Computed values

formula, space group, method, vibrational entropy (50 K) [J/(mol K)], vibrational entropy (100 K) [J/(mol K)], vibrational entropy (200 K) [J/(mol K)], vibrational entropy (298 K) [J/(mol K)], vibrational entropy (600 K) [J/(mol K)], vibrational entropy (1000 K) [J/(mol K)], lab value
BiScIn2O6 (bismuth scandium indium oxide), R3, r2SCAN meta-GGA, 18, 60, 150, 225, 381, 504, -
θ-aluminum(III) oxide (Al2O3), -, r2SCAN meta-GGA, 1.0, 6.5, 29.5, 56.0, 123.0, 181.5, "Al2O3 (corundum, R-3c): standard entropy = 12.17 cal/(mol K) (298 K)"
Ca2NiTe4O10Cl2, P-1, r2SCAN+U, 49, 148, 329, 469, 762, 994, -
Sr3CoN3 (strontium cobalt nitride), P6_3/m, r2SCAN meta-GGA, 16.1, 56.0, 130.2, 185.5, 297.5, 384.3, -
Ba6Ga5O, R-3c, r2SCAN meta-GGA, 104, 248, 434, 550, 756, 908, -
BaNb4O6, P4/mmm, r2SCAN meta-GGA, 12, 53, 146, 227, 397, 531, -
Ba2Sr2Y2Cu6O13, Fmm2, r2SCAN meta-GGA, 52, 185, 438, 632, 1030, 1338, -
Ba2GeTe2S2, P2_1/m, r2SCAN+rVV10, 53.9, 126.0, 224.7, 289.1, 407.4, 496.3, -
Cu2SiS3, Fdd2, r2SCAN meta-GGA, 18.0, 54.0, 118.8, 167.4, 264.6, 339.0, -
YAuSnS3 (yttrium gold tin sulfide), Pnma, r2SCAN meta-GGA, 36.6, 87.6, 165.6, 219.6, 320.4, 396.0, -
ZnSc2O4 spinel, -, r2SCAN meta-GGA, 4.9, 23.8, 74.9, 123.2, 228.9, 314.3, -
In2GaAs3 (indium gallium arsenide), I-4m2, r2SCAN+rVV10, 31.8, 82.8, 163.8, 218.4, 319.8, 396.0, -
Lu2V2O7 (lutetium vanadium oxide), P1, r2SCAN+U, 19, 62, 152, 228, 393, 526, -
ordered In0.5Al0.5O, R-3m, r2SCAN meta-GGA, 2.2, 8.4, 22.6, 35.8, 65.4, 89.6, -
Dy3BeCrS7 (dysprosium beryllium chromium sulfide), P6_3, r2SCAN meta-GGA, 34, 103, 238, 337, 533, 683, -
CaCrO(AsO4), C2/c, r2SCAN+U, 6.4, 30.4, 89.6, 141.6, 257.6, 353.6, -
LaPtAlO6 (lanthanum platinum aluminum oxide), P312, r2SCAN meta-GGA, 16.2, 49.5, 117.9, 179.1, 312.3, 422.1, -
hexagonal GeSb4Te7, P-3m1, r2SCAN+rVV10, 110, 265, 456, 572, 780, 932, "standard entropy = 557.16 J/(mol K) (layered tetradymite-like, 298 K, silver-saturated, extrapolated from 455-505 K, EMF of galvanic cells)"
Pr(SO4)Cl, P21/c, r2SCAN meta-GGA, 13.3, 45.5, 104.3, 149.1, 246.4, 329.0, -
MgMn2(BO3)2, R-3, r2SCAN+U, 8, 37, 110, 174, 321, 449, -
Na4Al3Ge3O12Br, P-43n, r2SCAN meta-GGA, 44, 138, 324, 476, 807, 1083, -
AgIn2AsS2, I-4m2, r2SCAN+rVV10, 45.0, 96.6, 175.8, 229.8, 330.6, 406.8, -
hexagonal neodymium(III) phosphate (NdPO4), -, r2SCAN meta-GGA, 8.4, 30.0, 73.8, 109.8, 191.4, 261.0, -
D019 MoCo3, P6_3/mmc, r2SCAN meta-GGA, 4.0, 24.8, 71.6, 106.8, 173.2, 223.2, -